Computed values

According to r2SCAN+rVV10 with HSE06 band edges, interstitial Se in Al₂TeSe₂ (I4₁md) (defect formation energy minimized over growth conditions) has a defect formation energy ΔH_D,q (q = +1, E_F = E_V) of 0.81 eV, a defect formation energy ΔH_D,q (q = 0, E_F = E_V) of 1.15 eV, a defect formation energy ΔH_D,q (q = -1, E_F = E_V) of 3.44 eV and a defect formation energy ΔH_D,q (q = -2, E_F = E_V) of 6.04 eV.
At the r2SCAN+rVV10 with HSE06 band edges level, a Si substitutional on As in haidingerite (CaHAsO₄·H₂O) (defect formation energy minimized over growth conditions) (remark: further charges may be stable) shows a defect formation energy ΔH_D,q (q = 0, E_F = E_V) of 2.32 eV and a defect formation energy ΔH_D,q (q = -1, E_F = E_V) of 3.87 eV.
At the r2SCAN with HSE06 band edges level, Cu on Sr's site in SrCuTeF (P4/nmm) (in the growth that favours it most) (remark: further charges may be stable) shows a defect formation energy ΔH_D,q (q = -1, E_F = E_V) of 1.55 eV and a defect formation energy ΔH_D,q (q = -3, E_F = E_V) of 6.21 eV.
At the r2SCAN+rVV10 with HSE06 band edges level, an Al substitutional on Sn in BaAg₂SnSe₄ (I222) (defect formation energy minimized over growth conditions) (remark: Its formation energy is below zero at every Fermi level, so either the crystal takes up this defect in bulk, or a competing phase that would limit it isn't listed) shows a defect formation energy ΔH_D,q (q = 0, E_F = E_V) of -0.16 eV and a defect formation energy ΔH_D,q (q = -1, E_F = E_V) of -0.13 eV.
According to r2SCAN with HSE06 band edges, Si on Al's site in Ga3AlO6 (R-3) (in the growth that favours it most) (remark: further charges may be stable) has a defect formation energy ΔH_D,q (q = +1, E_F = E_V) of -2.64 eV and a defect formation energy ΔH_D,q (q = 0, E_F = E_V) of 2.61 eV.
According to r2SCAN with HSE06 band edges, interstitial O in La3InO6 (Cmc21) (in the growth that favours it most) has a defect formation energy ΔH_D,q (q = +2, E_F = E_V) of 0.25 eV, a defect formation energy ΔH_D,q (q = +1, E_F = E_V) of 0.90 eV, a defect formation energy ΔH_D,q (q = 0, E_F = E_V) of 1.80 eV, a defect formation energy ΔH_D,q (q = -1, E_F = E_V) of 4.06 eV and a defect formation energy ΔH_D,q (q = -2, E_F = E_V) of 5.97 eV.
According to r2SCAN with HSE06 band edges, a N substitutional on O in PdSeO₄ (C2/c) (8f position, fractional coordinates 0.02, 0.23, 0.08, with the compound's decomposition products as reservoirs) has a defect formation energy ΔH_D,q (q = +1, E_F = E_V) of 2.67 eV, a defect formation energy ΔH_D,q (q = 0, E_F = E_V) of 3.64 eV and a defect formation energy ΔH_D,q (q = -1, E_F = E_V) of 6.01 eV.
At the r2SCAN with HSE06 band edges level, a Ga substitutional on Ge in LT-TiPtGe (defect formation energy minimized over growth conditions) shows a defect formation energy ΔH_D,q (q = 0, E_F = E_V) of 0.52 eV and a defect formation energy ΔH_D,q (q = -1, E_F = E_V) of 0.57 eV.
According to r2SCAN with HSE06 band edges, a Ho substitutional on Na in NaErS₂ (R3̄m) (defect formation energy minimized over growth conditions) (remark: further charges may be stable) has a defect formation energy ΔH_D,q (q = +2, E_F = E_V) of -5.21 eV, a defect formation energy ΔH_D,q (q = +1, E_F = E_V) of -2.16 eV and a defect formation energy ΔH_D,q (q = 0, E_F = E_V) of 1.04 eV.
According to r2SCAN with HSE06 band edges, a Ge-on-Mg antisite defect in ilmenite-type MgGeO₃ (defect formation energy minimized over growth conditions) (remark: further charges may be stable) has a defect formation energy ΔH_D,q (q = +2, E_F = E_V) of -5.65 eV, a defect formation energy ΔH_D,q (q = +1, E_F = E_V) of -1.31 eV and a defect formation energy ΔH_D,q (q = 0, E_F = E_V) of 2.60 eV.
According to r2SCAN with HSE06 band edges, the H interstitial in Y₂ScN₃ (P3̄m1) (defect formation energy minimized over growth conditions) has a defect formation energy ΔH_D,q (q = +1, E_F = E_V) of -0.09 eV and a defect formation energy ΔH_D,q (q = 0, E_F = E_V) of 0.90 eV.
At the r2SCAN with HSE06 band edges level, an O substitutional on N in LiSi₂N₃ (Cmc2₁) (4a site (0, 0.23, 0.57), most favorable growth conditions for the defect) shows a defect formation energy ΔH_D,q (q = +1, E_F = E_V) of -2.58 eV, a defect formation energy ΔH_D,q (q = 0, E_F = E_V) of 2.67 eV, a defect formation energy ΔH_D,q (q = -1, E_F = E_V) of 7.07 eV, a defect formation energy ΔH_D,q (q = -2, E_F = E_V) of 12.85 eV and a defect formation energy ΔH_D,q (q = -3, E_F = E_V) of 18.91 eV.
According to r2SCAN+rVV10 with HSE06 band edges, a Zr-site vacancy in CsKZrS₃ (C2/c) (defect formation energy minimized over growth conditions) (remark: further charges may be stable) has a defect formation energy ΔH_D,q (q = +4, E_F = E_V) of 0.15 eV, a defect formation energy ΔH_D,q (q = +3, E_F = E_V) of -0.30 eV, a defect formation energy ΔH_D,q (q = +2, E_F = E_V) of -0.65 eV, a defect formation energy ΔH_D,q (q = +1, E_F = E_V) of 0.81 eV, a defect formation energy ΔH_D,q (q = 0, E_F = E_V) of 1.53 eV and a defect formation energy ΔH_D,q (q = -1, E_F = E_V) of 3.82 eV.
According to r2SCAN with HSE06 band edges, a Sn substitutional on As in Ti₂RhIrAs₂ (Pm) (1b (0.62 0.5 0.38), allowed μ_i giving the lowest defect E_form) has a defect formation energy ΔH_D,q (q = 0, E_F = E_V) of 0.71 eV and a defect formation energy ΔH_D,q (q = -1, E_F = E_V) of 0.73 eV.
At the r2SCAN with HSE06 band edges level, a F substitutional on O in NdOCl (P4/nmm) (defect formation energy minimized over growth conditions) shows a defect formation energy ΔH_D,q (q = +1, E_F = E_V) of -4.79 eV, a defect formation energy ΔH_D,q (q = 0, E_F = E_V) of 0.82 eV, a defect formation energy ΔH_D,q (q = -1, E_F = E_V) of 6.82 eV, a defect formation energy ΔH_D,q (q = -2, E_F = E_V) of 13.20 eV and a defect formation energy ΔH_D,q (q = -3, E_F = E_V) of 19.78 eV.
At the r2SCAN with HSE06 band edges level, Zr vacancy in Sr7Zr(BO3)6 (R-3) (in the growth that favours it most) shows a defect formation energy ΔH_D,q (q = +1, E_F = E_V) of 5.84 eV, a defect formation energy ΔH_D,q (q = -2, E_F = E_V) of 9.13 eV, a defect formation energy ΔH_D,q (q = -3, E_F = E_V) of 9.99 eV and a defect formation energy ΔH_D,q (q = -4, E_F = E_V) of 12.96 eV.
At the r2SCAN+rVV10 with HSE06 band edges level, a Li substitutional on Zn in ordered Mg₀.₅Zn₀.₅Se (P4̄m2) (defect formation energy minimized over growth conditions) (remark: further charges may be stable) shows a defect formation energy ΔH_D,q (q = +1, E_F = E_V) of 1.14 eV, a defect formation energy ΔH_D,q (q = 0, E_F = E_V) of 1.06 eV and a defect formation energy ΔH_D,q (q = -1, E_F = E_V) of 1.59 eV.
According to r2SCAN+rVV10 with HSE06 band edges, an As-site vacancy in alpha-As₂Te₃ (4i site, fractional coordinates 0.12, 0, 0.44, growth regime where this defect forms most readily) (remark: From another starting structure this defect rearranged the whole cell, so a lower form exists, its energies are upper limits, and its levels may be wrong) has a defect formation energy ΔH_D,q (q = +3, E_F = E_V) of 0.57 eV, a defect formation energy ΔH_D,q (q = +1, E_F = E_V) of 0.46 eV, a defect formation energy ΔH_D,q (q = -1, E_F = E_V) of 1.44 eV, a defect formation energy ΔH_D,q (q = -2, E_F = E_V) of 1.87 eV and a defect formation energy ΔH_D,q (q = -3, E_F = E_V) of 2.05 eV.
According to r2SCAN with HSE06 band edges, the H interstitial in α-FeP₄ (defect formation energy minimized over growth conditions) has a defect formation energy ΔH_D,q (q = +1, E_F = E_V) of 0.55 eV and a defect formation energy ΔH_D,q (q = -1, E_F = E_V) of 3.40 eV.
According to r2SCAN with HSE06 band edges, a Mg substitutional on Na in Na₃As (P6₃/mmc) (2b (0 0 0.25), allowed μ_i giving the lowest defect E_form) has a defect formation energy ΔH_D,q (q = +1, E_F = E_V) of -0.80 eV and a defect formation energy ΔH_D,q (q = 0, E_F = E_V) of -0.07 eV.
At the r2SCAN with HSE06 band edges level, the H interstitial in La(CN₂)Cl (P2₁/m) (defect formation energy minimized over growth conditions) shows a defect formation energy ΔH_D,q (q = +1, E_F = E_V) of -0.61 eV, a defect formation energy ΔH_D,q (q = 0, E_F = E_V) of 2.64 eV and a defect formation energy ΔH_D,q (q = -1, E_F = E_V) of 5.35 eV.
According to r2SCAN with HSE06 band edges, interstitial O in Sr₅Ga₆O₁₄ (P2₁/c) (defect formation energy minimized over growth conditions) has a defect formation energy ΔH_D,q (q = +2, E_F = E_V) of 1.22 eV, a defect formation energy ΔH_D,q (q = +1, E_F = E_V) of 1.08 eV, a defect formation energy ΔH_D,q (q = 0, E_F = E_V) of 2.02 eV, a defect formation energy ΔH_D,q (q = -1, E_F = E_V) of 4.93 eV and a defect formation energy ΔH_D,q (q = -2, E_F = E_V) of 7.33 eV.
At the r2SCAN+rVV10 with HSE06 band edges level, a Pr substitutional on Hg in ordered Hg₀.₅Cd₀.₅Te (P4̄m2) (defect formation energy minimized over growth conditions) shows a defect formation energy ΔH_D,q (q = +1, E_F = E_V) of 0.83 eV and a defect formation energy ΔH_D,q (q = 0, E_F = E_V) of 1.55 eV.
At the r2SCAN with HSE06 band edges level, a Sb substitutional on Ge in K₃Ge(OH)S₃·H₂O (P1̄) (chemical potentials set by the host's decomposition products) (remark: further charges may be stable) shows a defect formation energy ΔH_D,q (q = +1, E_F = E_V) of -0.61 eV, a defect formation energy ΔH_D,q (q = 0, E_F = E_V) of 1.71 eV and a defect formation energy ΔH_D,q (q = -1, E_F = E_V) of 4.06 eV.
According to r2SCAN with HSE06 band edges, a C substitutional on P in ZnSiAsP (I2₁2₁2₁) (defect formation energy minimized over growth conditions) has a defect formation energy ΔH_D,q (q = +1, E_F = E_V) of 3.11 eV, a defect formation energy ΔH_D,q (q = 0, E_F = E_V) of 2.55 eV and a defect formation energy ΔH_D,q (q = -1, E_F = E_V) of 2.58 eV.
According to r2SCAN with HSE06 band edges, a Ce substitutional on Ti in rutile TiO₂ (P4₂/mnm) (defect formation energy minimized over growth conditions) (remark: further charges may be stable) has a defect formation energy ΔH_D,q (q = 0, E_F = E_V) of 1.83 eV.